Q: What does PBEsol give for YZrInGa (P4mm)?
A: The unit cell volume (Z = 1) is 85.52 Å³.

Q: What does r²SCAN give for SrCaTi2O6 (I-42m)?
A: The unit cell volume (20 atoms) is 232.3 Å³.

Q: What does PET-OMat-S (machine-learned potential) give for Ir₄Ag₂Rh (Cmcm)?
A: The unit-cell volume (28 atoms) is 429.7 Å³.

Task: estimate the r²SCAN+rVV10 result for LuAgTe₂ (P3m1).
Answer: unit cell volume (Z = 1) 122.2 Å³

Task: estimate the r²SCAN result for CeScSb (I4/mmm).
Answer: unit cell volume (Z = 4) 339.5 Å³

Q: What does r²SCAN give for Y₆Ge₃Se₂S (C2/m)?
A: The unit cell volume is 591.1 Å³ and the number of formula units Z is 2.

Task: estimate the r²SCAN result for TaRhCu (I4mm).
Answer: cell volume V (6 atoms) 87.42 Å³ and volume per atom 14.57 Å³

Q: What does SevenNet-l3i5+D3(BJ) (machine-learned potential) give for beryllium fluoride (P6₂22)?
A: The volume of the conventional unit cell is 110.7 Å³ and the number of atoms in the cell is 9.

Q: What does r²SCAN give for ScHfGa₂ (Amm2)?
A: The cell volume is 152.7 Å³, the number of formula units Z is 2 and the volume per atom is 19.09 Å³.

Task: estimate the PBE+D3(BJ) result for Hf2ZrSnS8 (P2/m).
Answer: unit cell volume 263.7 Å³, number of formula units Z 1 and volume per atom 21.97 Å³

Task: estimate the PBEsol result for ordered Hf₀.₅Ti₀.₅Si₂ (F222).
Answer: unit cell volume 356.0 Å³ and number of atoms in the cell 24

Task: estimate the r²SCAN result for Nb₂VN₃ (Cm).
Answer: cell volume 239.9 Å³ and number of atoms in the cell 24

Q: What does r²SCAN give for Cu2Al2Se3S (C2)?
A: The volume of the unit cell is 331.8 Å³, the number of formula units Z is 2 and the volume per atom is 20.74 Å³.

Q: What does HSE06+D3 give for Hf2ZrTiS8 (Pm)?
A: The unit cell volume (12 atoms) is 264.5 Å³ and the volume per atom is 22.04 Å³.

Q: What does PET-OMat-S (machine-learned potential) give for NiZnSn₂ (P-3m1)?
A: The volume of the conventional unit cell is 78.87 Å³ and the number of formula units Z is 1.

Q: What does r²SCAN give for TlFeF₄ (P4/mmm)?
A: The conventional cell volume is 95.88 Å³ and the number of formula units Z is 1.